Computed values

| Formula | Space group | Theory | Electronic DOS at the Fermi energy [per eV per atom] |
|---|---|---|---|
| MgAg2 | Cmcm | r²SCAN | 0.29 |
| ZrNbAu2Ge4 | P4mm | r²SCAN | 0.25 |
| Sc7C2Sb3 | Cmmm | r²SCAN | 0.44 |
| Ba2La3Sn4 | P21/c | r²SCAN | 0.25 |
| Ti4Zn2CN | P-3m1 | r²SCAN | 0.51 |
| BaCuZn | C2/m | r²SCAN | 0.60 |
| Rb6Ag2O | P63mc | r²SCAN | 0.40 |
| Fe2CuAl | I4/mmm | r²SCAN | 0.34 |
| TiTaGe2As2 | P4mm | r²SCAN | 0.22 |
| YZr2Ti2 | P4/mbm | r²SCAN | 1.02 |
| La2RuP | Amm2 | r²SCAN | 0.72 |
| HfPd9Zn2 | P4/mmm | r²SCAN | 0.83 |
| Fe2Pd6Cu | Fmmm | r²SCAN | 0.55 |
| MgZrZnGa | Pmmm | r²SCAN | 0.35 |
| ordered BaMg1.5Zn0.5Ge2 | P-4m2 | r²SCAN | 0.21 |
| FeNi3B2 | Fmm2 | r²SCAN | 0.60 |